DFT results

At the r2SCAN+rVV10 level, SnSbSe3 (No. 11) shows a stiffness matrix element C44 of 9.7 GPa, a stiffness matrix element C55 of 9.5 GPa, a stiffness matrix element C66 of 10.2 GPa, a stiffness matrix element C15 of -1.3 GPa, a stiffness matrix element C25 of 1.9 GPa and a stiffness matrix element C35 of -0.2 GPa. According to r²SCAN, LaO2 (No. 2) has a stiffness matrix element C11 of 156 GPa, a stiffness matrix element C12 of 73.8 GPa, a stiffness matrix element C13 of 69.6 GPa, a stiffness matrix element C22 of 180 GPa, a stiffness matrix element C23 of 84.9 GPa and a stiffness matrix element C33 of 170 GPa. At the r²SCAN level, Ca2MgAu2In3 (Cm) shows a stiffness matrix element C11 of 98.0 GPa, a stiffness matrix element C12 of 39.0 GPa, a stiffness matrix element C13 of 37.9 GPa, a stiffness matrix element C22 of 107 GPa, a stiffness matrix element C23 of 52.1 GPa and a stiffness matrix element C33 of 88.3 GPa. At the r²SCAN level, Pd3IrB2 (No. 12) shows a stiffness matrix element C11 of 278 GPa, a stiffness matrix element C12 of 199 GPa, a stiffness matrix element C13 of 134 GPa, a stiffness matrix element C22 of 224 GPa, a stiffness matrix element C23 of 140 GPa and a stiffness matrix element C33 of 338 GPa. At the r²SCAN level, Rh3CoTi4 (No. 123) shows a stiffness matrix element C11 of 277 GPa, a stiffness matrix element C12 of 126 GPa, a stiffness matrix element C13 of 170 GPa, a stiffness matrix element C33 of 260 GPa, a stiffness matrix element C44 of 62.5 GPa and a stiffness matrix element C66 of 63.1 GPa. At the r²SCAN level, GaV3 (No. 123) shows a stiffness matrix element C11 of 252 GPa, a stiffness matrix element C12 of 23.3 GPa, a stiffness matrix element C13 of 105 GPa, a stiffness matrix element C33 of 206 GPa, a stiffness matrix element C44 of 128 GPa and a stiffness matrix element C66 of 56.2 GPa. According to r2SCAN+U, V3SnO8 (No. 8) has a stiffness matrix element C44 of 45.7 GPa, a stiffness matrix element C55 of 41.7 GPa, a stiffness matrix element C66 of 40.9 GPa, a stiffness matrix element C15 of 0.7 GPa, a stiffness matrix element C25 of -0.8 GPa and a stiffness matrix element C35 of 6.1 GPa. According to r2SCAN+rVV10, C8H6ClN3O (No. 2) has a stiffness matrix element C44 of 3.8 GPa, a stiffness matrix element C55 of 8.0 GPa, a stiffness matrix element C66 of 3.8 GPa, a stiffness matrix element C14 of -2.1 GPa, a stiffness matrix element C15 of 0.8 GPa and a stiffness matrix element C16 of -3.2 GPa. At the r²SCAN level, CdThMo3O12 (P63/m) shows a stiffness matrix element C11 of 67.4 GPa, a stiffness matrix element C12 of 1.7 GPa, a stiffness matrix element C13 of 29.1 GPa, a stiffness matrix element C33 of 109 GPa and a stiffness matrix element C44 of 27.3 GPa. At the r2SCAN+U level, VCsHP3O10 (No. 15) shows a stiffness matrix element C46 of 3.2 GPa. At the r²SCAN level, GaGeV8S16 (No. 115) shows a stiffness matrix element C11 of 138 GPa, a stiffness matrix element C12 of 30.4 GPa, a stiffness matrix element C13 of 45.6 GPa, a stiffness matrix element C33 of 127 GPa, a stiffness matrix element C44 of 54.3 GPa and a stiffness matrix element C66 of 40.4 GPa. According to r²SCAN, Nb5Ti (No. 12) has a stiffness matrix element C44 of 51.9 GPa, a stiffness matrix element C55 of 26.9 GPa, a stiffness matrix element C66 of 10.5 GPa, a stiffness matrix element C15 of -2.3 GPa, a stiffness matrix element C25 of 9.0 GPa and a stiffness matrix element C35 of -5.3 GPa.